{"formula": "potassium iron oxide (K2Fe4O7)", "sg": "P-31m", "xc": "r2SCAN+U, quasi-harmonic to first order, at constant pressure", "heat capacity at constant pressure at 300 K by r2SCAN+U [J/(mol K)]": 264}